First-principles data

Within DFT-HSE06, RbDy2CuSe4 (Cmcm, #63) (remark: 4f levels left out) is found to have a theoretical min. direct gap of 1.94 eV.